Simulation summary

With r2SCAN meta-GGA, we obtain for CdGa2O4 (cadmium gallium oxide) (No. 74) a unit cell volume of 318.1 Å³ and a number of atoms in the cell of 28.
With r2SCAN+rVV10, we obtain for Bi4Cd2Mg3Ca (No. 10) a volume of the conventional unit cell (10 atoms) of 288.8 Å³ and a volume per atom of 28.88 Å³.
Calculations on MnCoTe (F-43m) with r2SCAN meta-GGA yield a conventional cell volume of 199.7 Å³ and a number of formula units Z of 4.
Calculations on CsIF (I4/mmm) with CHGNet 0.3.0+D3(BJ) (machine-learned potential) (remark: doubtful: it relaxed to a cell whose proportions differ from the given one's by over 8%) yield a volume of the conventional unit cell of 411.0 Å³, a number of atoms in the cell of 12 and a volume per atom of 34.25 Å³.
With r2SCAN+rVV10, we obtain for BaAgF5 (I-4m2) a cell volume (Z = 2) of 262.5 Å³.
Calculations on AlScN2 (No. 31) with PET-OMAD-S (machine-learned potential) yield a volume of the conventional unit cell (8 atoms) of 97.61 Å³ and a volume per atom of 12.20 Å³.
With SevenNet-l3i5 (machine-learned potential), we obtain for TaMoCSi (No. 160) a unit-cell volume (hexagonal axes) of 162.1 Å³ and a number of formula units Z of 3.
With PET-OMat-S+D3(BJ) (machine-learned potential), we obtain for SnCu2MgTe4 (No. 121) a unit cell volume (Z = 2) of 468.4 Å³.